Crystal & Functional & Minimum atom–atom distance between film and substrate [Å] & Interface dipole [eV] \\
\hline
orthorhombic Ti3B4(001) deposited on rhombohedral Bi2Se3(0001) & r2SCAN+rVV10 & 2.17 & -1.12 \\